DFT results

phoenicochroite (CrPb₂O₅)
functional: PBEsol
volume of the conventional unit cell: 512.1 Å³
number of formula units Z: 4
volume per atom: 16.00 Å³